Calculations on NaPdPS4 (space group I4/mcm, tetragonal) with r²SCAN yield an Eg (r2SCAN, no SOC) of 1.35 eV.

Calculations on C14H12Cl6Si2 (space group P-1) with r²SCAN yield an Eg (r2SCAN, no SOC) of 4.42 eV.

With r²SCAN, we obtain for BaSrZrSnO6 (space group F-43m, cubic) an Eg (r2SCAN, no SOC) of 5.04 eV.

With r²SCAN, we obtain for SrAsH (space group R3m) an Eg (r2SCAN, no SOC) of 1.01 eV.